{"compound": "rhombohedral ScTaC2", "space_group": "R-3m", "method": "r2SCAN", "total magnetic moment per atom [μ_B/atom]": 0.00}
{"compound": "Ca2SSe", "space_group": "P4/mmm", "system": "-0.75% biaxial strain in the (001) plane", "method": "PET-OMat-S+D3(BJ) (machine-learned potential)", "strain-induced change in total energy [meV per atom]": 1.206, "average in-plane stress (σxx + σyy)/2 (tensile > 0) [GPa]": -1.109}
{"compound": "Immm Li2PdO2(001) on P-3m1 BaMg2Bi2(10-11)", "method": "r²SCAN+rVV10 with HSE06 band edges", "valence band offset Ev(Li2PdO2) − Ev(BaMg2Bi2) [eV]": -2.99, "conduction band offset Ec(Li2PdO2) − Ec(BaMg2Bi2) [eV]": -0.32}
{"compound": "Sc5As4Te", "space_group": "Immm", "method": "Eliashberg theory (on r²SCAN's linear response, with PBEsol's spin-orbit correction)", "γ (r2SCAN, with SOC correction if any) [mJ/(mol K²)]": 5.71, "Tc (anisotropic Eliashberg, r2SCAN, any SOC correction included) [K]": 0.0, "electron-phonon mass enhancement parameter λ": 0.14, "r2SCAN superconducting transition temperature from isotropic Eliashberg theory including any spin-orbit correction [K]": 0.0, "r2SCAN λ⟨ω²⟩ with spin-orbit correction where applied [meV²]": 85, "r2SCAN logarithmically averaged phonon energy ħω_log, with the spin-orbit coupling correction if any [meV]": 22.3}